crystal, symmetry, system, theory, remark, result
Y2ScZrN4, No. 10, -, DFT (r2SCAN), -, mean atomic volume 13.0 Å³ per atom
I4/mmm MoSi2(001) on I4/mmm Ca4Sb2O(001), -, -, r²SCAN+rVV10, -, shortest nearest-neighbour distance across the interface 3.11 Å; interface dipole Δ 1.44 eV
BeZn2STe2, P63mc, "+3% biaxial strain in the (11-20) plane, other dimensions held", SCAN, -, calculated Eg^dir 0.607 eV
Ni4Be3Ge, P4/mmm, "(111) surface, no spin", r²SCAN+rVV10, -, E_surf 2.33 J/m2
Ca2FeSbO6, No. 14, for T = 300 K, r²SCAN+U, -, lattice thermal conductivity along the a axis within a single 100 nm grain 4.4 W m⁻¹ K⁻¹; lattice thermal conductivity along the b axis within a single 100 nm grain 4.2 W m⁻¹ K⁻¹; grain-interior phonon thermal conductivity parallel to c at 100 nm grain size 4.6 W m⁻¹ K⁻¹
Ta5Si3(110)/RbCaF3(110) stack, -, -, r²SCAN+rVV10, this method failed a lab check: work of separation, work of separation 1.50 J/m2
ZrHg3, No. 221, -, DFT (r2SCAN), -, maximum phonon energy 19 meV
LaCu2GeSi, No. 107, -, DFT (r2SCAN), -, wavenumber of the lowest-lying optical phonon at the Brillouin zone centre (negative if imaginary) 75.23 cm^-1